DFT results

DFT-r2SCAN predicts that SrAg (Pnma) has a small-sphere absorption in water over the 400–700 nm range of 42 μm²/μm³ and a small-sphere absorption in water over the 700–1350 nm range of 6.4 μm²/μm³. DFT-r2SCAN gives HfPtAu (P4/mmm) a small-sphere absorption in water over the 400–700 nm range of 7.7 μm²/μm³ and a small-sphere absorption in water over the 700–1350 nm range of 7.2 μm²/μm³. r2SCAN+rVV10 gives SrLaTe2 (P-3m1) a small-sphere absorption in water over the 400–700 nm range of 6.6 μm²/μm³ and a small-sphere absorption in water over the 700–1350 nm range of 21 μm²/μm³. DFT-r2SCAN gives Ni2TaGa (P63/mmc) a small-sphere absorption in water over the 400–700 nm range of 8.0 μm²/μm³ and a small-sphere absorption in water over the 700–1350 nm range of 4.4 μm²/μm³. DFT-r2SCAN gives Ti3Mo2Ga (Cmmm) a small-sphere absorption in water over the 400–700 nm range of 11 μm²/μm³ and a small-sphere absorption in water over the 700–1350 nm range of 4.1 μm²/μm³. DFT-r2SCAN predicts that SrAgGa2Al (I-4m2) has a small-sphere absorption in water over the 400–700 nm range of 14 μm²/μm³ and a small-sphere absorption in water over the 700–1350 nm range of 8.6 μm²/μm³. DFT-r2SCAN gives ScMo3 (Immm) a small-sphere absorption in water over the 400–700 nm range of 11 μm²/μm³ and a small-sphere absorption in water over the 700–1350 nm range of 3.4 μm²/μm³. DFT-r2SCAN predicts that Cu2AsS3 (Cmc21) has a small-sphere absorption in water over the 400–700 nm range of 7.6 μm²/μm³ and a small-sphere absorption in water over the 700–1350 nm range of 11 μm²/μm³. DFT-r2SCAN predicts that Ba2Mg6Zn3 (P-62m) has a small-sphere absorption in water over the 400–700 nm range of 27 μm²/μm³ and a small-sphere absorption in water over the 700–1350 nm range of 3.3 μm²/μm³. DFT-r2SCAN predicts that Ti8N5 (P-4m2) has a small-sphere absorption in water over the 400–700 nm range of 18 μm²/μm³ and a small-sphere absorption in water over the 700–1350 nm range of 4.8 μm²/μm³. DFT-r2SCAN gives PdPt3Si4 (Pm) a small-sphere absorption in water over the 400–700 nm range of 11 μm²/μm³ and a small-sphere absorption in water over the 700–1350 nm range of 8.7 μm²/μm³. DFT-r2SCAN predicts that LaScPt2Zn (I-4m2) has a small-sphere absorption in water over the 400–700 nm range of 19 μm²/μm³ and a small-sphere absorption in water over the 700–1350 nm range of 6.9 μm²/μm³. DFT-r2SCAN gives CaNiRuGa2 (I-4m2) a small-sphere absorption in water over the 400–700 nm range of 19 μm²/μm³ and a small-sphere absorption in water over the 700–1350 nm range of 4.9 μm²/μm³. DFT-r2SCAN gives Pd3AuZn4 (P4/mmm) a small-sphere absorption in water over the 400–700 nm range of 31 μm²/μm³ and a small-sphere absorption in water over the 700–1350 nm range of 2.6 μm²/μm³. DFT-r2SCAN predicts that CaNi3ZnC (P6/mmm) has a small-sphere absorption in water over the 400–700 nm range of 18 μm²/μm³ and a small-sphere absorption in water over the 700–1350 nm range of 6.6 μm²/μm³. DFT-r2SCAN gives Ni6Ge2P (P-62m) a small-sphere absorption in water over the 400–700 nm range of 17 μm²/μm³ and a small-sphere absorption in water over the 700–1350 nm range of 3.5 μm²/μm³.